formula & space group & method & result \\
\hline
D022 TaNi₃ & I4/mmm & PBEsol+DMFT & largest lasting moment of a d shell in the paramagnet 0.040 μB; largest instantaneous moment of a d shell 1.034 μB; mass enhancement of the quasiparticles 1.188 \\
Ca2Nb3O8 & C2/m & PBEsol+DMFT & largest lasting moment of a d shell in the paramagnet 0.361 μB; largest instantaneous moment of a d shell 1.443 μB \\